First-principles data

When orthorhombic SrZn4Si2 in Cmmm is calculated with r²SCAN, the unscreened plasma energy of the conduction electrons is 5.43 eV, the minimum principal-axis bare plasma energy ħω_p,min is 4.79 eV, the lowest-energy plasmon is 13.22 eV, the solar absorptivity of the opaque material is 41 %, the daylight transmission at 10 nm thickness is 14 % and the hyperbolic bandwidth is 0.00 eV.
We ran r²SCAN on TaNiPd in Cmcm and found that its unscreened plasma energy of the conduction electrons is 4.39 eV, its minimum principal-axis bare plasma energy ħω_p,min is 2.83 eV, its lowest-energy plasmon is 12.43 eV, its solar absorptivity of the opaque material is 43 %, its daylight transmission at 10 nm thickness is 19 % and its hyperbolic bandwidth is 0.00 eV.
When orthorhombic SnBi in Fmmm is calculated with r2SCAN+rVV10, the unscreened plasma energy of the conduction electrons is 7.62 eV, the minimum principal-axis bare plasma energy ħω_p,min is 6.31 eV, the lowest-energy plasmon is 13.93 eV, the quasi-static Q_LSPR (−ε1/ε2) at 633 nm is 1.3, the solar absorptivity of the opaque material is 19 % and the daylight transmission at 10 nm thickness is 21 %.
When SrMn4F12 in Im-3m is calculated with r2SCAN+U, the unscreened plasma energy of the conduction electrons is 2.42 eV, the lowest-energy plasmon is 2.07 eV, the width of the transparent window on the high-energy side of the plasmon is 5.71 eV, the quasi-static Q_LSPR (−ε1/ε2) at 633 nm is 1.3, the solar absorptivity of the opaque material is 56 % and the daylight transmission at 10 nm thickness is 99 %.
When trigonal Ni3Zn2Al in P-3m1 is calculated with r²SCAN, the unscreened plasma energy of the conduction electrons is 6.61 eV, the minimum principal-axis bare plasma energy ħω_p,min is 6.46 eV, the lowest-energy plasmon is 16.61 eV, the quasi-static Q_LSPR (−ε1/ε2) at 633 nm is 0.45, the solar absorptivity of the opaque material is 36 % and the daylight transmission at 10 nm thickness is 39 %.
When orthorhombic Ca2Ni2Si in Fdd2 is calculated with r²SCAN, the unscreened plasma energy of the conduction electrons is 2.24 eV, the minimum principal-axis bare plasma energy ħω_p,min is 1.41 eV, the lowest-energy plasmon is 12.80 eV, the quasi-static Q_LSPR (−ε1/ε2) at 633 nm is 0.13, the solar absorptivity of the opaque material is 43 % and the daylight transmission at 10 nm thickness is 34 %.
When monoclinic Sr2Zn2Ga3 in C2/m is calculated with r²SCAN, the unscreened plasma energy of the conduction electrons is 3.99 eV, the minimum principal-axis bare plasma energy ħω_p,min is 2.30 eV, the lowest-energy plasmon is 11.51 eV, the quasi-static Q_LSPR (−ε1/ε2) at 633 nm is 0.18, the solar absorptivity of the opaque material is 43 % and the daylight transmission at 10 nm thickness is 31 %.
We ran r²SCAN on cubic Sc2IrGa in Fm-3m and found that its unscreened plasma energy of the conduction electrons is 4.43 eV, its lowest-energy plasmon is 13.59 eV, its quasi-static Q_LSPR (−ε1/ε2) at 633 nm is 0.14, its solar absorptivity of the opaque material is 47 %, its daylight transmission at 10 nm thickness is 50 % and its mean ε2 over 800–2500 nm (interband only, no Drude term) is 32.
We ran r²SCAN on monoclinic Pd5Pt2In2 in C2/m and found that its unscreened plasma energy of the conduction electrons is 5.43 eV, its minimum principal-axis bare plasma energy ħω_p,min is 4.67 eV, its quasi-static Q_LSPR (−ε1/ε2) at 633 nm is 0.51, its solar absorptivity of the opaque material is 33 %, its daylight transmission at 10 nm thickness is 27 % and its hyperbolic bandwidth is 0.00 eV.
We ran r²SCAN on YFe4B in P6/mmm and found that its unscreened plasma energy of the conduction electrons is 3.33 eV, its minimum principal-axis bare plasma energy ħω_p,min is 2.65 eV, its lowest-energy plasmon is 8.97 eV, its quasi-static Q_LSPR (−ε1/ε2) at 633 nm is 0.14, its solar absorptivity of the opaque material is 41 % and its daylight transmission at 10 nm thickness is 23 %.
When LaAuSi in P63/mmc is calculated with r²SCAN, the unscreened plasma energy of the conduction electrons is 2.52 eV, the minimum principal-axis bare plasma energy ħω_p,min is 1.46 eV, the lowest-energy plasmon is 13.31 eV, the solar absorptivity of the opaque material is 51 %, the daylight transmission at 10 nm thickness is 39 % and the hyperbolic bandwidth is 0.00 eV.
We ran r²SCAN on SrPd in P63/mmc and found that its unscreened plasma energy of the conduction electrons is 3.16 eV, its minimum principal-axis bare plasma energy ħω_p,min is 2.51 eV, its lowest-energy plasmon is 5.99 eV, its solar absorptivity of the opaque material is 51 %, its daylight transmission at 10 nm thickness is 44 % and its hyperbolic bandwidth is 0.00 eV.
When monoclinic AgZn4Al5 in C2/m is calculated with r²SCAN, the unscreened plasma energy of the conduction electrons is 10.04 eV, the minimum principal-axis bare plasma energy ħω_p,min is 9.46 eV, the lowest-energy plasmon is 14.58 eV, the quasi-static Q_LSPR (−ε1/ε2) at 633 nm is 1.2, the solar absorptivity of the opaque material is 13 % and the daylight transmission at 10 nm thickness is 14 %.
We ran r²SCAN on MnCoNiSb in F-43m and found that its unscreened plasma energy of the conduction electrons is 4.87 eV, its lowest-energy plasmon is 19.04 eV, its solar absorptivity of the opaque material is 48 %, its daylight transmission at 10 nm thickness is 24 % and its mean ε2 over 800–2500 nm (interband only, no Drude term) is 12.
We ran r²SCAN on orthorhombic Y3S4 in Cmmm and found that its unscreened plasma energy of the conduction electrons is 3.67 eV, its minimum principal-axis bare plasma energy ħω_p,min is 3.14 eV, its lowest-energy plasmon is 1.62 eV, its width of the transparent window on the high-energy side of the plasmon is 1.67 eV, its solar absorptivity of the opaque material is 63 % and its daylight transmission at 10 nm thickness is 90 %.
When LaPd3Rh4O12 in Im-3 is calculated with r²SCAN, the unscreened plasma energy of the conduction electrons is 1.05 eV, the lowest-energy plasmon is 22.86 eV, the solar absorptivity of the opaque material is 65 %, the daylight transmission at 10 nm thickness is 41 % and the mean ε2 over 800–2500 nm (interband only, no Drude term) is 8.8.
We ran r2SCAN+rVV10 on BaAg4Sb3 in P4/mmm and found that its unscreened plasma energy of the conduction electrons is 3.61 eV, its lowest-energy plasmon is 11.46 eV, its solar absorptivity of the opaque material is 54 %, its daylight transmission at 10 nm thickness is 31 %, its hyperbolic bandwidth is 0.00 eV and its mean ε2 over 800–2500 nm (interband only, no Drude term) is 12.
We ran r²SCAN on La2Pt6Si in C2/m and found that its unscreened plasma energy of the conduction electrons is 3.70 eV, its minimum principal-axis bare plasma energy ħω_p,min is 3.27 eV, its lowest-energy plasmon is 12.73 eV, its quasi-static Q_LSPR (−ε1/ε2) at 633 nm is 0.06, its solar absorptivity of the opaque material is 44 % and its daylight transmission at 10 nm thickness is 22 %.
When orthorhombic TbMgNi in Cmcm is calculated with r²SCAN, the unscreened plasma energy of the conduction electrons is 4.35 eV, the minimum principal-axis bare plasma energy ħω_p,min is 3.82 eV, the lowest-energy plasmon is 12.54 eV, the quasi-static Q_LSPR (−ε1/ε2) at 633 nm is 0.46, the solar absorptivity of the opaque material is 36 % and the daylight transmission at 10 nm thickness is 24 %.
When tetragonal BaCuSe2 in P4/nmm is calculated with r2SCAN+rVV10, the unscreened plasma energy of the conduction electrons is 3.48 eV, the minimum principal-axis bare plasma energy ħω_p,min is 1.22 eV, the solar absorptivity of the opaque material is 66 %, the daylight transmission at 10 nm thickness is 85 % and the mean ε2 over 800–2500 nm (interband only, no Drude term) is 4.0.
When tetragonal CaScAu4 in P4/mmm is calculated with r²SCAN, the unscreened plasma energy of the conduction electrons is 4.67 eV, the minimum principal-axis bare plasma energy ħω_p,min is 4.42 eV, the lowest-energy plasmon is 11.38 eV, the solar absorptivity of the opaque material is 48 %, the daylight transmission at 10 nm thickness is 28 % and the hyperbolic bandwidth is 0.00 eV.
We ran r2SCAN+U on orthorhombic AgMnO3 in Cmmm and found that its unscreened plasma energy of the conduction electrons is 1.97 eV, its minimum principal-axis bare plasma energy ħω_p,min is 1.29 eV, its lowest-energy plasmon is 8.82 eV, its solar absorptivity of the opaque material is 67 %, its daylight transmission at 10 nm thickness is 44 % and its hyperbolic bandwidth is 0.00 eV.
When orthorhombic IrZn3 in Pmmn is calculated with r²SCAN, the unscreened plasma energy of the conduction electrons is 5.22 eV, the minimum principal-axis bare plasma energy ħω_p,min is 4.33 eV, the lowest-energy plasmon is 16.78 eV, the quasi-static Q_LSPR (−ε1/ε2) at 633 nm is 0.02, the solar absorptivity of the opaque material is 40 % and the daylight transmission at 10 nm thickness is 23 %.
We ran r²SCAN on hexagonal Hf2ZrB6 in P6/mmm and found that its unscreened plasma energy of the conduction electrons is 4.69 eV, its minimum principal-axis bare plasma energy ħω_p,min is 4.56 eV, its lowest-energy plasmon is 21.58 eV, its solar absorptivity of the opaque material is 45 %, its daylight transmission at 10 nm thickness is 22 % and its hyperbolic bandwidth is 0.00 eV.
When Ca3Au2Ge4 in C2/m is calculated with r²SCAN, the unscreened plasma energy of the conduction electrons is 3.39 eV, the minimum principal-axis bare plasma energy ħω_p,min is 2.29 eV, the lowest-energy plasmon is 13.09 eV, the solar absorptivity of the opaque material is 52 %, the daylight transmission at 10 nm thickness is 31 % and the hyperbolic bandwidth is 0.00 eV.
When orthorhombic MgZr6Zn5 in Immm is calculated with r²SCAN, the unscreened plasma energy of the conduction electrons is 2.01 eV, the minimum principal-axis bare plasma energy ħω_p,min is 1.83 eV, the lowest-energy plasmon is 15.05 eV, the solar absorptivity of the opaque material is 44 %, the daylight transmission at 10 nm thickness is 18 % and the hyperbolic bandwidth is 0.00 eV.
When orthorhombic YAuSi in Pmmm is calculated with r²SCAN, the unscreened plasma energy of the conduction electrons is 4.39 eV, the minimum principal-axis bare plasma energy ħω_p,min is 3.71 eV, the lowest-energy plasmon is 13.82 eV, the solar absorptivity of the opaque material is 49 %, the daylight transmission at 10 nm thickness is 34 % and the hyperbolic bandwidth is 0.00 eV.
When tetragonal LaNiRhP2 in P4/nmm is calculated with r²SCAN, the unscreened plasma energy of the conduction electrons is 2.39 eV, the minimum principal-axis bare plasma energy ħω_p,min is 2.27 eV, the lowest-energy plasmon is 16.60 eV, the solar absorptivity of the opaque material is 48 %, the daylight transmission at 10 nm thickness is 23 % and the hyperbolic bandwidth is 0.00 eV.
We ran r²SCAN on Ca2La2Co in P4/mmm and found that its unscreened plasma energy of the conduction electrons is 2.85 eV, its lowest-energy plasmon is 9.91 eV, its quasi-static Q_LSPR (−ε1/ε2) at 633 nm is 0.12, its solar absorptivity of the opaque material is 40 %, its daylight transmission at 10 nm thickness is 30 % and its hyperbolic bandwidth is 0.00 eV.
When LuV6Sn6 in P6/mmm is calculated with r²SCAN, the unscreened plasma energy of the conduction electrons is 2.06 eV, the minimum principal-axis bare plasma energy ħω_p,min is 1.89 eV, the lowest-energy plasmon is 16.89 eV, the solar absorptivity of the opaque material is 47 %, the daylight transmission at 10 nm thickness is 29 % and the hyperbolic bandwidth is 0.00 eV.
We ran r²SCAN on Rb3NaPb2F9 in P-3m1 and found that its unscreened plasma energy of the conduction electrons is 1.25 eV, its minimum principal-axis bare plasma energy ħω_p,min is 0.35 eV, its lowest-energy plasmon is 0.84 eV, its onset of interband transitions is 4.07 eV, its width of the transparent window on the high-energy side of the plasmon is 3.23 eV and its solar absorptivity of the opaque material is 88 %.
We ran r²SCAN on orthorhombic Tb3Rh3Ga8 in Immm and found that its unscreened plasma energy of the conduction electrons is 3.14 eV, its minimum principal-axis bare plasma energy ħω_p,min is 2.28 eV, its lowest-energy plasmon is 14.31 eV, its solar absorptivity of the opaque material is 44 %, its daylight transmission at 10 nm thickness is 23 % and its hyperbolic bandwidth is 0.00 eV.